Calculated properties

PET-OMat-S (machine-learned potential) predicts that Zr2PdAl3 in No. 166 has a cell volume (hexagonal axes) of 315.2 Å³ and a number of atoms in the cell of 18.
r2SCAN gives InGa4Al2Sb7 in R3m a cell volume V (hexagonal axes, 42 atoms) of 1258 Å³ and a volume per atom of 29.95 Å³.
PBE gives CuBaGaF6 in P312 a unit cell volume of 149.7 Å³ and a number of atoms in the cell of 9.
r2SCAN predicts that Zr7Ir3 in No. 186 has a volume of the unit cell of 423.8 Å³ and a number of formula units Z of 2.